Calculated properties

[DFT (r2SCAN)] monoclinic RuSrRbO3 [C2/m]: energy of formation = -1.88 eV/atom
[r2SCAN+rVV10] monoclinic U2PaK2Se6 [C2/m]: site moments (Pa) = 1.09 μB, site moments (U) = 2.59 μB
[r2SCAN+U] orthorhombic CoIBr [I212121]: volume = 35.2 Å³/atom
[DFT (PBEsol)] orthorhombic CoCr [Pnma], at 10 GPa: computed band gap = 0.00 eV